Computed values

| formula | space group | method | result |
|---|---|---|---|
| LaReRh2Si2 | Cmmm | r²SCAN | cell volume 202.4 Å³; number of formula units Z 2; volume per atom 16.87 Å³ |
| SrCd₂F₆ | P3̄1m | r²SCAN | cell volume (Z = 1) 149.4 Å³ |
| Ni3Sn-type La₃Al | P6₃/mmc | r²SCAN | cell volume 247.6 Å³; number of formula units Z 2 |
| Tb₂BiO₂ | I4/mmm | PBEsol | cell volume (10 atoms) 195.9 Å³ |
| Si₃Ge₄ | R3̄m | r²SCAN | cell volume (hexagonal axes, Z = 6) 904.5 Å³ |
| LiZrNi2H5 | P4/mmm | PBEsol | cell volume 67.41 Å³; number of atoms in the cell 9 |
| La2Se3 | R-3c | PBEsol | cell volume (hexagonal axes) 970.6 Å³; number of formula units Z 6 |
| half-Heusler TiCoSb | - | PBEsol | cell volume (12 atoms) 197.0 Å³ |
| SrNiMnAs₂ | I4̄m2 | PBEsol | cell volume (10 atoms) 185.7 Å³ |
| Ti₃ZnGa₃Ge₂ | P6̄2m | PBEsol | cell volume (9 atoms) 137.5 Å³ |
| AgCu7 | Fm-3m | MACE-MPA-0 (machine-learned potential) | cell volume (Z = 4) 411.6 Å³; volume per atom 12.86 Å³ |
| In₄AlAs₃Sb₂ | R3m | PBEsol | cell volume (hexagonal axes) 887.1 Å³; number of formula units Z 3 |
| NbCuIn₂ | P4/mmm | HSE06 | cell volume (4 atoms) 72.16 Å³ |
| In3GaAlAs5 | Cm | LDA | cell volume 506.5 Å³; number of formula units Z 2 |
| TlYO₂ | R3̄m | r²SCAN | cell volume (hexagonal axes, Z = 3) 202.6 Å³ |
| Te₂Br | Cmmm | rev-vdW-DF2 | cell volume (Z = 4) 492.7 Å³; volume per atom 41.06 Å³ |